DFT results

compound; symmetry; theory; longitudinal sound speed of a polycrystal [km/s]; shear sound speed of a polycrystal [km/s]; Debye temperature from the elastic constants [K]
rhombohedral NiMnB2O6; R-3, No. 148; r2SCAN+U, from the elastic constants; 8.58; 4.94; 783